Calculations on NbAu$_4$ [I4/m] with DFT (LDA) yield a volume of 16.6 Å³ per atom.
Calculations on Os(0001) on Y2SiO5(001) (X2 oxyorthosilicate structure) with r²SCAN+rVV10 yield a spacing of 2.23 Å.
Calculations on AgNi2RuO6 [R3] with r²SCAN+U and HSE06 yield a strongest infrared line of 457 cm-1, a strongest infrared line's intensity of 2825 km/mol, a total infrared intensity of 11356 km/mol and a highest polar longitudinal frequency of 631 cm-1.
With MN12-SX, we obtain for GaAl$_3$P$_3$Sb [Cm] a computed smallest direct gap of 1.018 eV.